{"formula": "cubic VCoNiZn", "sg": "F-43m", "xc": "r2SCAN with spin–orbit coupling", "orbital magnetic moment of vanadium with spins along the a axis [μB]": 0.010, "orbital magnetic moment of cobalt with spins along the a axis [μB]": 0.034, "orbital magnetic moment of nickel with spins along the a axis [μB]": 0.019}
{"formula": "rhombohedral Na2Mn3Br8", "sg": "R-3m", "xc": "r2SCAN+U+rVV10", "heat of formation [eV atom⁻¹]": -1.41}
{"formula": "Re(0001) on In2O3(110) (bixbyite structure)", "xc": "r2SCAN+rVV10 with HSE06 band edges", "Schottky barrier height for electrons [eV]": -0.21}
{"formula": "tetragonal Tm2CdGe2", "sg": "P4/mbm", "xc": "r2SCAN meta-GGA", "atomic volume [Å³ per atom]": 21.3}
{"formula": "triclinic C14H12N2O4Pb", "sg": "P-1", "xc": "r2SCAN+rVV10", "d_NN(N–H) [Å]": 1.01, "d_NN(H–C) [Å]": 1.08, "d_NN(C–O) [Å]": 1.25, "d_NN(N–C) [Å]": 1.38, "nearest-neighbour spacing d(C–C) [Å]": 1.39, "d_NN(Pb–O) [Å]": 2.44}
{"formula": "tetragonal AuGeP2", "sg": "I-42d", "case": "(110) slab, d_slab = 9.8 Å", "xc": "DFT (PBEsol)", "E_surf [J m⁻²]": 0.64}
{"formula": "hexagonal Ba3MgIr2O9", "sg": "P6_3/mmc", "xc": "r2SCAN meta-GGA", "average volume of barium atoms by Bader partitioning [Å³]": 21.6, "average volume of magnesium atoms by Bader partitioning [Å³]": 4.6, "average volume of iridium atoms by Bader partitioning [Å³]": 10.9, "average volume of oxygen atoms by Bader partitioning [Å³]": 12.5}
{"formula": "MgCd4S2Se3", "sg": "R3m", "xc": "r2SCAN meta-GGA", "remark": "doubtful", "relative permittivity ε_r (electronic contribution, averaged over directions)": 5.661, "orientationally averaged refractive index in the long-wavelength limit": 2.379}
{"formula": "monoclinic PtSeO3", "sg": "P2_1/m", "xc": "r2SCAN with spin–orbit coupling", "thermoelectric power of the undoped crystal at 900 K with density-of-states scattering [μV/K]": -558}
{"formula": "tetragonal La2InGe2", "sg": "P4/mbm", "xc": "r2SCAN meta-GGA", "ħω_p [eV]": 3.2, "r.m.s. band velocity at the Fermi level [×10⁶ m/s]": 0.47, "Fermi-level density of states g(E_F) summed over spin [per eV per atom]": 0.47, "electron–phonon coupling constant λ": 0.52, "electron–phonon transport coupling constant λ_tr": 0.55, "energy below which phonons contribute 50% of the transport coupling constant λ_tr [meV]": 11}
{"formula": "trigonal potassium pentavanadate", "sg": "P31m", "case": "conduction-band electrons", "xc": "r2SCAN with spin–orbit coupling", "(PF/τ)_max (300 K) [×10¹⁰ W/(m K² s)]": 18, "(PF/τ)_max (600 K) [×10¹⁰ W/(m K² s)]": 26, "(PF/τ)_max (900 K) [×10¹⁰ W/(m K² s)]": 25}
{"formula": "Cu3Ni3Se8", "sg": "R-3m", "xc": "r2SCAN meta-GGA", "heat of formation [eV atom⁻¹]": -0.27}
{"formula": "orthorhombic KCa4(BO3)3", "sg": "Ama2", "case": "O vacancy defect, 4b site (0.25, 0.03, 0.59), under growth conditions most favorable to the defect", "xc": "r2SCAN with HSE06 band edges", "remark": "further charges may be stable", "formation energy with the Fermi level at midgap [eV]": 0.67}
{"formula": "hexagonal strontium carbonate", "sg": "P-62c", "experiment": "SrCO3 (Pnma): formation enthalpy = -1220.1 kJ/mol, or -2.5291 eV/atom (298 K)", "xc": "r2SCAN meta-GGA", "heat of formation [eV atom⁻¹]": -2.36}
{"formula": "monoclinic aluminium antimonate", "sg": "P2_1", "xc": "HSE06 hybrid DFT", "density ρ [g/cm3]": 2.940, "avg. NN distance r_NN [Å]": 1.756, "a-axis lattice constant [Å]": 5.458, "cell length b [Å]": 9.212, "cell parameter along the c axis [Å]": 5.498, "β (conventional cell) [degrees]": 119.6}
{"formula": "cubic La12Rh6In", "sg": "Im-3", "xc": "r2SCAN meta-GGA", "electric field gradient (EFG) V_zz at indium nuclei [×10²¹ V/m²]": 0.00}